DFT results

1. Ge₂Si (I4₁/amd), +2% biaxial strain parallel to (001): PBE theoretical E_gap 0.30 eV
2. K2(NO2)Cl (Pmc21): HSE06+D3 mean atomic volume 18.9 Å³/atom
3. KTl₂InCl₄ (Imm2): r2SCAN+rVV10 total magnetic moment per atom 0.00 μ_B/atom
4. CsCaH₃ (Pm3̄m): PBE average electron effective mass 0.47 m0